Compound  Symmetry  Functional  Remark  Result
In₃AuSr  I4mm  r2SCAN  -  ρλ along the worst axis 16.3 ×10⁻¹⁶ Ω m²
LaOI  P4/nmm  r²SCAN+rVV10  -  vibrational free energy at 50 K 35 meV/atom; vibrational free energy at 100 K 30 meV/atom; vibrational free energy at 200 K 9 meV/atom; vibrational free energy at 298 K -22 meV/atom; vibrational free energy at 600 K -159 meV/atom; vibrational free energy at 1000 K -400 meV/atom
OsRuP₄  P2/m  r2SCAN  -  Ru 4d electron count per atom (filled states) 7.3; ruthenium 4d band centre (filled states only, valence band top at zero) -2.65 eV; Os 5d electron count per atom (filled states) 7.1; osmium 5d band centre (filled states only, valence band top at zero) -2.89 eV; P 3p electron count per atom (filled states) 3.3; phosphorus 3p band centre (filled states only, valence band top at zero) -3.88 eV
P63/mmc CrSb(0001) on P21/c CaTiSiO5(100)  -  r²SCAN+rVV10  this method failed a lab check: work of separation  work of separation W_sep 1.39 J m⁻²